Calculated properties

With r²SCAN, we obtain for tetragonal VBAsO (space group P4/nmm) a ΔE_hull of 866 meV/atom, an E_coh per atom of 4.71 eV atom⁻¹, a Fermi-level density of states of 0.30 per eV per atom, a band-structure Sommerfeld coefficient γ_band of 2.84 mJ/(mol K²) and a density ρ of 4.63 g/cc.
With r²SCAN, we obtain for monoclinic Y₄AsPS₂ (space group P2/m) a ΔE_hull of 7 meV/atom, an E_coh per atom of 5.69 eV atom⁻¹, a Fermi-level density of states of 0.32 per eV per atom, a band-structure Sommerfeld coefficient γ_band of 6.08 mJ/(mol K²) and a density ρ of 4.85 g/cc.
Calculations on Fe5Co6Al (space group Immm) with r²SCAN yield a ΔE_hull of 1 meV/atom, an E_coh per atom of 4.89 eV atom⁻¹, a Fermi-level density of states of 0.19 per eV per atom, a band-structure Sommerfeld coefficient γ_band of 5.3 mJ/(mol K²) and a density ρ of 7.97 g/cc.
With r²SCAN, we obtain for Sr2ScGaS5 (space group Cmc21) an isochoric molar heat capacity at 50 K of 54.0 J/(mol K), an isochoric molar heat capacity at 100 K of 125.1 J/(mol K), an isochoric molar heat capacity at 200 K of 187.2 J/(mol K), an isochoric molar heat capacity at 298 K of 206.1 J/(mol K), an isochoric molar heat capacity at 600 K of 219.6 J/(mol K) and an isochoric molar heat capacity at 1000 K of 222.3 J/(mol K).
With r²SCAN, we obtain for monoclinic Sc₂NbC₂ (space group C2/c) a ΔE_hull of 28 meV/atom, an E_coh per atom of 6.63 eV atom⁻¹, a Fermi-level density of states of 0.35 per eV per atom, a band-structure Sommerfeld coefficient γ_band of 4.15 mJ/(mol K²) and a density ρ of 4.68 g/cc.
Calculations on InGaF6 (space group R-3) with PET-OMAD-S (machine-learned potential) yield a mean coefficient of linear thermal expansion at T = 300 K of 25.17 ppm/K, a basal-plane linear expansion coefficient α⊥ at 300 K of 39.09 ppm/K, an αc at 300 K of -2.668 ppm/K, a Grüneisen parameter at 300 K of 0.612, a Cp at 300 K of 170.48 J/(mol K) and a S(298.15 K) of 197.20 J/(mol K).
Calculations on Hf-Si-Zr-O glass (cation ratio Hf:Si:Zr = 67:27:6) with r²SCAN+rVV10 (remark: a learned potential made the glass) yield a lattice vibrational entropy at 300 K of 2.25 k_B per atom and a ZPE of 77.5 meV/atom.
With r²SCAN, we obtain for orthorhombic Cr₄P₃ (space group Cmcm) a ΔE_hull of 1 meV/atom, an E_coh per atom of 3.94 eV atom⁻¹, a Fermi-level density of states of 0.51 per eV per atom, a band-structure Sommerfeld coefficient γ_band of 8.40 mJ/(mol K²) and a density ρ of 5.24 g/cc.
With PET-OMAD-S (machine-learned potential), we obtain for rhombohedral Sc₂InAlN₄ (space group R-3m) a S(298.15 K) of 135.76 J/(mol K).
With r²SCAN, we obtain for orthorhombic Y₄PdSn₃ (space group Pmm2) a ΔE_hull of 84 meV/atom, an E_coh per atom of 4.63 eV atom⁻¹, a Fermi-level density of states of 0.62 per eV per atom, a band-structure Sommerfeld coefficient γ_band of 11.68 mJ/(mol K²), a density ρ of 6.41 g/cc and a heat of formation with spin-orbit effects included of -0.835 eV atom⁻¹.
With r²SCAN, we obtain for monoclinic Fe₅O₇ (space group C2/m) a ΔE_hull of 131 meV/atom, an E_coh per atom of 5.13 eV atom⁻¹, a Fermi-level density of states of 0.28 per eV per atom, a band-structure Sommerfeld coefficient γ_band of 7.8 mJ/(mol K²) and a density ρ of 5.70 g/cc.
With PBEsol+DMFT, we obtain for trigonal Cr₇Al₂ (space group P-3m1) a coefficient of the T-linear term in the electronic heat capacity of 21.204 mJ/(mol K²).
Calculations on Zr3SiO8 (space group I-42m) with r²SCAN yield an isochoric molar heat capacity at 50 K of 20 J/(mol K), an isochoric molar heat capacity at 100 K of 71 J/(mol K), an isochoric molar heat capacity at 200 K of 158 J/(mol K), an isochoric molar heat capacity at 298 K of 211 J/(mol K), an isochoric molar heat capacity at 600 K of 270 J/(mol K) and an isochoric molar heat capacity at 1000 K of 288 J/(mol K).
Calculations on monoclinic Y₃Co₂Si₄ (space group C2/m) with r²SCAN yield a ΔE_hull of 76 meV/atom, an E_coh per atom of 5.24 eV atom⁻¹, a Fermi-level density of states of 0.45 per eV per atom, a band-structure Sommerfeld coefficient γ_band of 9.63 mJ/(mol K²) and a density ρ of 5.18 g/cc.
With r²SCAN, we obtain for orthorhombic NiPd₆Al₂ (space group Fmmm) a ΔE_hull of 10 meV/atom, an E_coh per atom of 4.62 eV atom⁻¹, a Fermi-level density of states of 0.42 per eV per atom, a band-structure Sommerfeld coefficient γ_band of 8.91 mJ/(mol K²) and a density ρ of 9.86 g/cc.
With r²SCAN, we obtain for orthorhombic Ti₁₁Ni₄Zn₉ (space group Cmmm) a ΔE_hull of 3 meV/atom, an E_coh per atom of 3.80 eV atom⁻¹, a Fermi-level density of states of 0.61 per eV per atom, a band-structure Sommerfeld coefficient γ_band of 34.8 mJ/(mol K²) and a density ρ of 6.38 g/cc.